First-principles data

Sc4InAl2GaN8 (space group P2/m) by DFT (PBEsol) => unit-cell volume (16 atoms) 167.9 Å³, volume per atom 10.49 Å³
sodium lutetium fluoride (NaLuF4) (space group I41/amd, No. 141) by r2SCAN meta-GGA => unit-cell volume (Z = 4) 301.9 Å³
Al2NP (space group P3m1, No. 156) by r2SCAN meta-GGA => cell volume (Z = 1) 59.78 Å³, volume per atom 14.94 Å³
zinc blende gallium arsenide (space group F-43m, No. 216) by DFT (PBE) => cell volume V (Z = 4) 191.8 Å³, volume per atom 23.97 Å³